First-principles data

antifluorite Li2O, Cu_i / r2SCAN with HSE06 band edges / (2+/1+) thermodynamic transition level above the valence band edge 1.39 eV / (2+/1+) thermodynamic transition level below the conduction band edge 5.26 eV / (0/1-) thermodynamic transition level above the valence band edge 6.06 eV / (0/1-) thermodynamic transition level below the conduction band edge 0.60 eV
Rh7Al [Fm-3m] / HSE / average DOS within approximately ±0.4 eV of the Fermi level 0.638 states/eV per atom